Computed values

formula  method  remark  result  measured
Cu/CdS(10-10) interface  r2SCAN with HSE06 band edges  this method failed a lab check: a barrier's change between two contacts on one III–V crystal; this method failed a lab check: a barrier's change between two nitrides or other such compounds on Si or Ge  φBn 0.192 eV; φBp 1.97 eV  Cu on CdS: Schottky barrier for electrons = 0.5 eV (typical value)
FeGe/InP(110) interface  r2SCAN with HSE06 band edges  this method failed a lab check: a barrier's change between two contacts on one III–V crystal; this method failed a lab check: a barrier's change between two nitrides or other such compounds on Si or Ge  φBn 0.260 eV; φBp 1.08 eV  -
cubic Au(111) contact on monoclinic CaGa4O7(110)  r2SCAN+rVV10 with HSE06 band edges  this method failed a lab check: a barrier's change between two metals on one substrate  φBn 2.02 eV; φBp 2.47 eV  -
hexagonal TaSi2(10-10) contact on monoclinic HgCdO2(100)  r2SCAN+rVV10 with HSE06 band edges  this method failed a lab check: a barrier's change between two metals on one substrate  φBn -0.119 eV; φBp 1.97 eV  -
AuIn2(111)–1L-MoTe2 interface  r2SCAN+rVV10 with HSE06 band edges  this method failed a lab check: a barrier's change between two contacts, against spectra  φBn 0.539 eV; φBp 0.837 eV  -
CoGa3 on O-terminated diamond(110)  r2SCAN with HSE06 band edges  this method failed its lab check  φBn 3.48 eV; φBp 1.82 eV  -
cubic TaC(100) contact on cubic BaSnO3(100)  r2SCAN+rVV10 with HSE06 band edges  this method failed a lab check: a barrier's change between two metals on one substrate  φBn -0.727 eV; φBp 3.31 eV  -
Fm-3m Au(110) on P-421m BaS3(100), fit 3  r2SCAN+rVV10 with HSE06 band edges  this method failed a lab check: a barrier's change between two metals on one substrate  φBn 1.05 eV; φBp 1.40 eV  -
Re(0001)/Zr-terminated SrZrO3(101) stack  r2SCAN+rVV10 with HSE06 band edges  -  φBn 1.98 eV  -
TaB2/In2AsP(110) interface  r2SCAN with HSE06 band edges  this method failed a lab check: a barrier's change between two contacts on one III–V crystal; this method failed a lab check: a barrier's change between two nitrides or other such compounds on Si or Ge  φBn 0.146 eV; φBp 0.604 eV  -
TaSi2/AlGaAs2(110) interface  r2SCAN with HSE06 band edges  this method failed a lab check: a barrier's change between two contacts on one III–V crystal; this method failed a lab check: a barrier's change between two nitrides or other such compounds on Si or Ge  φBn 0.922 eV; φBp 0.817 eV  -
Zr5Si3 on Si(111), with segregated Zn  r2SCAN with HSE06 band edges  this method failed its lab check  φBn 0.33 eV; φBp 0.79 eV  -